| Crystal | Symmetry | System | Functional | Result |
|---|---|---|---|---|
| Hf3TiCN2 | I4mm | - | PBEsol | frequency of the lowest Γ-point optical mode (negative values denote imaginary frequencies) 135.8 cm^-1; ρ_ph(300 K) in the ab plane 36.23 micro-ohm cm; phonon contribution to the c-axis resistivity at 300 K 35.99 micro-ohm cm; EPC constant λ 0.645; electronic mean free path at T = 300 K 3.330 nm |
| Pt4NbW3 | I4/mmm | - | HSE12 | frequency of the lowest Γ-point optical mode (negative values denote imaginary frequencies) 64.65 cm^-1 |
| B2NP | No. 115 | +3% equibiaxial strain in (110), other strain components zero | PET-OMat-S (machine-learned potential) | frequency of the lowest Γ-point optical mode (negative values denote imaginary frequencies) 246.4 cm^-1 |
| AlInTe3 | No. 9 | - | PBEsol | frequency of the lowest Γ-point optical mode (negative values denote imaginary frequencies) 34.69 cm^-1 |
| Ag3I4Li | No. 121 | (001) plane strained biaxially by +3% | r²SCAN | frequency of the lowest Γ-point optical mode (negative values denote imaginary frequencies) 26.24 cm^-1; relative permittivity ε_r (electronic contribution, averaged over directions) 4.130; mean long-wavelength refractive index 2.032; linear birefringence (e-ray index minus o-ray index) -0.045 |
| PtTi4 | No. 166 | - | PET-OMat-S (machine-learned potential) | frequency of the lowest Γ-point optical mode (negative values denote imaginary frequencies) 132.7 cm^-1 |
| rubidium zinc chloride | No. 139 | - | vdW-DF-cx | frequency of the lowest Γ-point optical mode (negative values denote imaginary frequencies) 49.12 cm^-1 |
| KRbSnZn | No. 11 | (001) plane strained biaxially by +1.2% | HSE06 | frequency of the lowest Γ-point optical mode (negative values denote imaginary frequencies) 42.04 cm^-1 |
| ordered Sn0.125Si0.875 | No. 25 | pressure: 0.5 GPa | r²SCAN | frequency of the lowest Γ-point optical mode (negative values denote imaginary frequencies) 86.95 cm^-1; orientation-averaged phonon thermal conductivity at 300 K 45.47 W/mK; κ_l,avg (300 K, no isotope scattering) 49.36 W/mK |
| zirconium digermanide | No. 70 | - | PET-OMAD-S (machine-learned potential) | frequency of the lowest Γ-point optical mode (negative values denote imaginary frequencies) 91.99 cm^-1 |
| ordered Mg0.5Cd0.5S | No. 160 | pressure: 1.5 GPa | PBEsol | frequency of the lowest Γ-point optical mode (negative values denote imaginary frequencies) 53.72 cm^-1; orientation-averaged phonon thermal conductivity at 300 K 10.35 W/mK; phonon thermal conductivity κ_ph in the plane normal to c at 300 K 11.50 W/mK; lattice thermal conductivity in the c direction at 300 K 8.031 W/mK; κ_l,avg (300 K, no isotope scattering) 10.67 W/mK |
| ZnSnCl6 | R-3 | - | HSE06 | frequency of the lowest Γ-point optical mode (negative values denote imaginary frequencies) 53.19 cm^-1 |
| Ag3FTe | No. 146 | - | SevenNet-0 (machine-learned potential) | frequency of the lowest Γ-point optical mode (negative values denote imaginary frequencies) 22.65 cm^-1 |
| Au3W | No. 194 | - | HSE06 | frequency of the lowest Γ-point optical mode (negative values denote imaginary frequencies) -36.22 cm^-1 |
| barium trisulfide | No. 41 | - | HSE06 | frequency of the lowest Γ-point optical mode (negative values denote imaginary frequencies) 38.90 cm^-1 |
| Mg2CdS2Te | P3m1 | - | SevenNet-0 (machine-learned potential) | frequency of the lowest Γ-point optical mode (negative values denote imaginary frequencies) 52.35 cm^-1 |
| ordered Ga0.75Al0.25As0.5Sb0.5 | No. 160 | - | PBEsol | frequency of the lowest Γ-point optical mode (negative values denote imaginary frequencies) 38.33 cm^-1 |
| Ir8Si | No. 139 | - | MACE-MPA-0 (machine-learned potential) | frequency of the lowest Γ-point optical mode (negative values denote imaginary frequencies) 72.26 cm^-1 |
| AsBiLu2 | No. 166 | (0001) plane strained biaxially by -1.2% | PBEsol | frequency of the lowest Γ-point optical mode (negative values denote imaginary frequencies) 88.57 cm^-1 |
| CdMg2STe2 | C222 | - | HSE06 | frequency of the lowest Γ-point optical mode (negative values denote imaginary frequencies) 28.03 cm^-1 |
| stannite Cu2SiTe4Zn | No. 121 | pressure: 3 GPa | HSE06 | frequency of the lowest Γ-point optical mode (negative values denote imaginary frequencies) 51.12 cm^-1 |
| AgCu2Zn | No. 123 | - | r²SCAN | frequency of the lowest Γ-point optical mode (negative values denote imaginary frequencies) 121.9 cm^-1 |
| AlCa4Zn | No. 123 | - | PET-OMat-S (machine-learned potential) | frequency of the lowest Γ-point optical mode (negative values denote imaginary frequencies) 59.77 cm^-1 |
| ordered Ta0.5Nb0.5V2 | No. 216 | - | MACE-MPA-0 (machine-learned potential) | frequency of the lowest Γ-point optical mode (negative values denote imaginary frequencies) 144.2 cm^-1 |
| Ge5SSe3Te | R3m | -1% biaxial strain in the (0001) plane | PET-OMAD-S (machine-learned potential) | frequency of the lowest Γ-point optical mode (negative values denote imaginary frequencies) 43.88 cm^-1 |
| In4B2As3Sb3 | P3m1 | on the lattice of Ga4B2As3Sb3 | PBEsol | frequency of the lowest Γ-point optical mode (negative values denote imaginary frequencies) -32.85 cm^-1 |
| PtS3Se3Sn2 | No. 8 | pressure: 1 GPa | r2SCAN+rVV10 | frequency of the lowest Γ-point optical mode (negative values denote imaginary frequencies) 56.36 cm^-1 |
| BaLaSi2Zn2 | No. 164 | +2% equibiaxial strain in (0001), other strain components zero | SevenNet-l3i5 (machine-learned potential) | frequency of the lowest Γ-point optical mode (negative values denote imaginary frequencies) 51.08 cm^-1 |
| ordered Cs0.5Rb1.5S | No. 115 | - | SevenNet-l3i5 (machine-learned potential) | frequency of the lowest Γ-point optical mode (negative values denote imaginary frequencies) 27.16 cm^-1 |
| Hg6SSe2Te3 | No. 156 | - | PET-OMAD-S (machine-learned potential) | frequency of the lowest Γ-point optical mode (negative values denote imaginary frequencies) 12.67 cm^-1 |
| Ca4PbTe5 | No. 139 | [100]–[001] shear strain: +1.8% | PET-OMAD-S (machine-learned potential) | frequency of the lowest Γ-point optical mode (negative values denote imaginary frequencies) 26.03 cm^-1 |
| NaHf2N3 | P-3m1 | +0.5% biaxial strain in the (0001) plane | vdW-DF3-opt2 | frequency of the lowest Γ-point optical mode (negative values denote imaginary frequencies) 67.90 cm^-1 |